Computed values

We ran PBEsol on hafnium germanide (HfGe) (#225) and found that its average linear thermal expansion coefficient at 300 K is 8.207 ppm/°C, its Grüneisen parameter at 300 K is 1.525, its Cp(300 K) is 48.10 J/(mol K) and its third-law entropy at 298.15 K is 68.62 J/(mol K). We ran r²SCAN on chalcopyrite GeMgP₂ and found that its average linear thermal expansion coefficient at 300 K is 4.097 ppm/°C, its Grüneisen parameter at 300 K is 0.539, its Cp(300 K) is 86.76 J/(mol K) and its third-law entropy at 298.15 K is 100.52 J/(mol K). When niobium phosphide (NbP) (#109) is calculated with r²SCAN, the average linear thermal expansion coefficient at 300 K is 5.546 ppm/°C, the Grüneisen parameter at 300 K is 1.439, the Cp(300 K) is 43.40 J/(mol K) and the third-law entropy at 298.15 K is 43.10 J/(mol K). We ran PET-OMAD-S (machine-learned potential) on rock-salt AsSn (#225) (pressure: 1 GPa) and found that its average linear thermal expansion coefficient at 300 K is 16.33 ppm/°C, its Grüneisen parameter at 300 K is 2.056, its Cp(300 K) is 50.16 J/(mol K) and its third-law entropy at 298.15 K is 86.56 J/(mol K).